Ni3Pt5 (Cmmm) / r2SCAN / density ρ: 17.4 g cm⁻³
Ca₂MgCu₄Ge₃ (P4̄m2, tetragonal) / r2SCAN / per-atom electron population of the occupied Cu(3d) states: 9.7 / occupied Cu 3d band centre relative to EF: -3.36 eV / per-atom electron population of the occupied Ge(4s) states: 1.6 / occupied Ge 4s band centre relative to EF: -8.69 eV / per-atom electron population of the occupied Ge(4p) states: 3.8 / occupied Ge 4p band centre relative to EF: -2.82 eV
GaSi₃ (P1̄, triclinic) / r2SCAN / volume per atom: 20 Å³/atom
monoclinic bismuth oxide, zirconium-on-bismuth substitution, crystallographic site 4e at (0.46, 0.54, 0.72), synthesis conditions most favoring the defect / r²SCAN with HSE06 band edges (remark: further charges may be stable) / E_form (EF at midgap): 0.85 eV
amorphous Al0.5Ca0.5O0.76N0.33 on 4H-SiC / r²SCAN with hybrid band edges (remark: a learned potential made the glass; this method failed a lab check: barrier for electrons) / ΔEc (Al₀.₅Ca₀.₅O₀.₇₆N₀.₃₃ relative to 4H-SiC): 0.029 eV
Sc₄Ni₂Cu (R3̄m, rhombohedral) / r2SCAN / R(450 nm): 42 % / R(550 nm): 38 % / R(633 nm): 45 % / R(650 nm): 45 %
W₆PCl₁₇ (C2, monoclinic) / r²SCAN+U+rVV10 and PBEsol+U (remark: signs depend on the cell's orientation) / piezo coefficient d34: 6.5 pC/N / piezo coefficient d36: 3.1 pC/N
thallium lead iodide (Cmcm, orthorhombic) / PBEsol / formation energy per atom: -0.8 eV per atom